Computed values

r2SCAN run on manganese chromium selenide Mn3CrSe6 [R-3, #148], temperature: 300 finished: Γ_4ph/Γ_total of heat-carrying phonons at 300 K (r2SCAN, BTE) = 6.1 %, r2SCAN BTE mean free path Λ50 at 50% thermal conductivity accumulation at 300 K = 14.6 nm